| Compound | Symmetry | Method | Result |
|---|---|---|---|
| Sr(HF)2(HF2)F | Pcca, orthorhombic | r2SCAN meta-GGA | unit cell volume (36 atoms) 392.0 Å³ |
| SrNb2O6 | P21/c | r2SCANh | unit cell volume (36 atoms) 474.5 Å³ |
| BaZrN2 (barium zirconium nitride) | P4/nmm, tetragonal | r2SCANh | unit cell volume 145.5 Å³; number of atoms in the cell 8; volume per atom 18.19 Å³ |
| PtS2 (platinum sulfide) | P-3m1, trigonal | DFT-LDA | unit cell volume (3 atoms) 50.08 Å³ |